Computed values

| Compound | Symmetry | Theory | Constant-volume heat capacity at 50 K [J/(mol K)] | Constant-volume heat capacity at 100 K [J/(mol K)] | Constant-volume heat capacity at 200 K [J/(mol K)] | Constant-volume heat capacity at 298 K [J/(mol K)] | Constant-volume heat capacity at 600 K [J/(mol K)] | Constant-volume heat capacity at 1000 K [J/(mol K)] | lab value |
|---|---|---|---|---|---|---|---|---|---|
| orthorhombic RbNd2CuS4 (rubidium neodymium copper sulfide) | Cmcm | r²SCAN | 67.2 | 128.8 | 174.4 | 187.2 | 196.8 | 198.4 | - |
| monoclinic TbCuS2 (terbium copper sulfide) | P21/c | r²SCAN | 29.2 | 59.6 | 85.2 | 92.4 | 98.0 | 99.2 | - |
| tetragonal AgAlSnSe4 (silver aluminum tin selenide) | I-4 | r2SCAN+rVV10 | 68.6 | 116.2 | 152.6 | 163.8 | 171.5 | 173.6 | - |
| hcp Y | P63/mmc | r²SCAN | 11.8 | 20.2 | 23.6 | 24.3 | 24.8 | 24.9 | heat capacity = 26.53 J/(mol K) (hexagonal) |